Q: What does Boltzmann equation in r²SCAN give for Be3 P4 Se1 Sn2 (P1, triclinic)?
A: The off-diagonal share of the lattice thermal conductivity at 300 K from r2SCAN Boltzmann transport is 0.23 %, the ratio of largest to smallest principal lattice thermal conductivity at 300 K from the phonon Boltzmann equation at the r²SCAN level is 1.17, the minimum over directions of the lattice thermal conductivity κ_l at 300 K from r2SCAN Boltzmann transport is 21.11 W/m·K, the average frequency-normalised phonon linewidth at 300 K (Boltzmann transport, r2SCAN) is 0.52 %, the direction-averaged lattice contribution to the thermal conductivity at 300 K from Boltzmann transport theory at the r2SCAN level is 22.48 W/m·K and the r²SCAN κ_l,avg at T = 300 K and grain size d = 20 nm is 2.45 W/m·K.